NASICON-type lithium zirconium phosphate (R-3c) by DFT (r2SCAN) => stiffness matrix element C$_{11}$ 184 GPa, stiffness matrix element C$_{12}$ 79.2 GPa, stiffness matrix element C$_{13}$ 40.8 GPa, stiffness matrix element C$_{33}$ 96.4 GPa, stiffness matrix element C$_{44}$ 39.3 GPa, stiffness matrix element C$_{14}$ -9.2 GPa